Computed values

We ran r2SCAN's bands fitted to HSE06's (with spin-orbit coupling) on BiZn2VO6 (P-1) (temperature: 900, bands: hse06, doping: 19) and found that its bandgap of the input band structure (HSE06 with spin-orbit coupling, negative if the bands overlap) is 3.98 eV.